First-principles data

## Ba2AgH4 (space group I4/mmm)
r²SCAN results
density: 5.03 g/cm³
energy above competing phases: 130 meV/atom
cohesive energy: 2.74 eV/atom
states at Fermi level: 0.20 per eV per atom

## Sn2TeS (space group Pmc21)
PBE results
volume: 30.3 Å³ per atom

## TlIn3I4 (space group Pm)
r²SCAN results
hole mass in the heaviest direction: 0.82 mₑ
density-of-states mass of the holes: 0.88 mₑ
holes' distance to the next band at their edge: 0.67 eV
holes' least distance to the next band, among the states near their edge: 0.35 eV

## Ga3PAsSb (space group P3m1), cadmium atom occupying a gallium lattice site (next to 1 As and 3 P), 1/12 substitution
LDA results
remark: doubtful: it includes the strain energy of another functional's geometry
substitution energy: 0.59 eV

## YZn5 (space group P6/mmm)
r²SCAN+rVV10 results
spin polarisation of the current, negative for the minority spin: 0.0 %
root-mean-square Fermi velocity: 7.78 10⁵ m/s
lowest plasma frequency of any direction: 5.02 eV
resistivity times mean free path: 14.4 10⁻¹⁶ Ω m²
resistivity times mean free path, along the best axis: 13.1 10⁻¹⁶ Ω m²
resistivity times mean free path, along the worst axis: 15.2 10⁻¹⁶ Ω m²

## Ti2Zn (space group R-3m), without spin polarization
HSE06+D3 results
density: 5.71 g/cm³

## Cs3NaI4 (space group Pm-3m)
LDA results
transverse speed of sound in a polycrystal: 1.169 km/s
elastic Debye temperature: 107.0 K

## potassium tetrachloromanganate(II) (K2MnCl4) (space group Cmce)
r²SCAN+U+rVV10 results
formation energy: -1.99 eV per atom